Compound, Symmetry, Theory, Result
CaYAgTe3, "Pnma, orthorhombic", r²SCAN+rVV10, "square root of the a-axis mean-square displacement of Ag at 298 K 0.142 Å; root mean square displacement (RMSD) of Ag along the crystallographic b axis at 298 K 0.130 Å; root mean square atomic displacement (Ag, ∥ c, 298 K) 0.133 Å; square root of the a-axis mean-square displacement of Ca at 298 K 0.120 Å; root mean square displacement (RMSD) of Ca along the crystallographic b axis at 298 K 0.107 Å; root mean square atomic displacement (Ca, ∥ c, 298 K) 0.146 Å"
BiMgO(PO4), "P21/c, monoclinic", DFT-r2SCAN, "square root of the a-axis mean-square displacement of Bi at 298 K 0.078 Å; root mean square displacement (RMSD) of Bi along the crystallographic b axis at 298 K 0.072 Å; root mean square atomic displacement (Bi, ∥ c, 298 K) 0.077 Å; square root of the a-axis mean-square displacement of Mg at 298 K 0.075 Å; root mean square displacement (RMSD) of Mg along the crystallographic b axis at 298 K 0.080 Å; root mean square atomic displacement (Mg, ∥ c, 298 K) 0.082 Å"